First-principles data

C8H12ClN3O (P-1) by r2SCAN+rVV10 → m*h,b 2.1 m0, hole mass 20° off [11−1] 12 m0
Ca2PdF6 (P42/mnm) by r2SCAN meta-GGA → band gap pressure coefficient -16.9 meV/GPa, theoretical dE_g/d ln V 1.33 eV, theoretical derivative of the smallest direct gap with respect to ln V 1.31 eV, logarithmic derivative of the magnetic moment with respect to volume 0.01, bulk modulus −V(∂P/∂V) 78.6 GPa
Ca2Cu7Zn3 (P2/m) by r2SCAN meta-GGA → elastic modulus c11 133 GPa, elastic modulus c12 79.7 GPa, elastic modulus c13 57.0 GPa, elastic modulus c22 165 GPa, elastic modulus c23 71.4 GPa, elastic modulus c33 137 GPa
orthorhombic HfNiGa2 (No. 63) by r2SCAN meta-GGA → Im ε_inter at ħω = 0.5 eV 21, Im ε_inter at ħω = 0.75 eV 22, Im ε_inter at ħω = 1 eV 23, Im ε_inter at ħω = 1.25 eV 28, Im ε_inter at ħω = 1.5 eV 31, Im ε_inter at ħω = 2 eV 21
MgZr2Nb (P4/mmm) by r2SCAN meta-GGA → modulus of rigidity (G) 31.8 GPa, modulus of elasticity 84.1 GPa, Poisson ratio 0.32, volumetric mass density 5.81 g cm⁻³, bulk modulus −V(∂P/∂V) 75.7 GPa
orthorhombic K2LiCdCl5 (No. 36) by r2SCAN+rVV10 → DOS effective mass md* of the conduction band 0.52 m0, effective density of states for electrons at T = 300 K 9.3e+18 per cm³, energy of the next conduction band above the lowest one 0.45 eV, effective mass of a hole (m*h) 4.5 m0, hole DOS mass mdh 7.0 m0, NV (300 K) 4.6e+20 per cm³
(010)-oriented orthorhombic Zr6CuAu2 surface (No. 69) by DFT (PBEsol) → workfunction 4.00 eV
monoclinic KHgBe2F8 (No. 12) by HSE06 hybrid DFT → largest sphere-integrated Hg moment magnitude 0.35 μ_B, largest sphere-integrated F moment magnitude 0.17 μ_B
TlVCl6 (R-3) by r2SCAN+rVV10 → Bader partial charge averaged over Tl sites 0.84 e, Bader partial charge averaged over V sites 2.00 e, Bader partial charge averaged over Cl sites -0.47 e
rhombohedral CsK2PuF6 (No. 146) by r2SCAN+U → magnetic moment 0.50 μ_B/atom
In4GeSb2Se (I-42m) by PET-MAD-S 1.6+D3(BJ) (machine-learned potential) → G_VRH 18.73 GPa, VRH-averaged elastic modulus E 49.66 GPa, single-crystal elastic constant C11 61.61 GPa, single-crystal elastic constant C12 39.54 GPa, single-crystal elastic constant C13 39.76 GPa, single-crystal elastic constant C33 66.46 GPa
rhombohedral Ti3N2 (No. 167) by r2SCAN meta-GGA → D(EF) 0.39 per eV per atom
(110)-oriented tetragonal TiW4 surface (No. 87), film 5.0 angstroms in thickness by MS-PBEl → theoretical electronic band gap 0.00 eV
hexagonal GaAlSi4As2 (No. 186) by TASK → theoretical electronic band gap 1.25 eV
MnTaO4 (P-1) by r2SCAN+U → rms vibrational amplitude of manganese along a single axis at T = 298 K 0.065 Å, rms vibrational amplitude of tantalum along a single axis at T = 298 K 0.059 Å, rms vibrational amplitude of oxygen along a single axis at T = 298 K 0.074 Å
scotlandite (lead sulfite) by r2SCAN meta-GGA → highest phonon frequency ω_max 1003 cm-1, zone-center wavenumber νLO of the highest longitudinal mode 1003 cm-1, average phonon frequency ⟨ω⟩ 361 cm-1, equivalent Debye temperature for the first phonon frequency moment 692 K, width of the widest forbidden frequency range between phonon bands 210 cm-1, zero-point energy 67.1 meV per atom